First-principles data

Q: What does DFT-r2SCAN give for TaFeAs [Pnma]?
A: The formation energy is -0.26 eV/atom.

Task: estimate the DFT-r2SCAN result for YNiSi [Pnma].
Answer: formation energy -0.83 eV/atom